Simulation summary

Within r2SCAN, UFe2Tl2Se4 (#12) is found to have a cell volume of 460.4 Å³ and a number of formula units Z of 2.